Simulation summary

Compound; Space group; Functional; Result
tetragonal Al2O2Te; I4/mmm; DFT (PBE); "unit cell volume 142.8 Å³; number of atoms in the cell 10"
monoclinic BaMgVF6; P2/m; r2SCAN+U; unit cell volume (Z = 2) 243.4 Å³
tetragonal LaTa2Sn2; I4/mmm; DFT (PBEsol); "unit cell volume 233.1 Å³; number of formula units Z 2; volume per atom 23.31 Å³"
Pt5GaP; P4/mmm; DFT (r2SCAN); unit cell volume (7 atoms) 105.5 Å³
wurtzite InN; P63mc; GFN1-xTB (tight binding); unit cell volume (4 atoms) 69.66 Å³
tetragonal WRuNi2; I4/mmm; DFT (PBEsol); unit cell volume (8 atoms) 98.99 Å³
Fe2Ir2Mn2AlGa; P-4m2; OFR2; "unit cell volume 103.8 Å³; number of atoms in the cell 8"
cubic lanthanum nickel manganite (La2NiMnO6); Fm-3m; r2SCAN+U; unit cell volume (Z = 4) 459.2 Å³
hexagonal titanium dioxide (TiO2); P6_222; DFT (PBEsol); unit cell volume (Z = 3) 177.4 Å³
tetragonal BaCuPS4; I-4; DFT (PBEsol); unit cell volume (Z = 2) 352.4 Å³
tetragonal CsPd9Te4; I4/mcm; DFT (r2SCAN); "unit cell volume 1118 Å³; number of atoms in the cell 56"
cubic W3Fe3C; Fd-3m; DFT (r2SCAN); "unit cell volume 1396 Å³; number of formula units Z 16"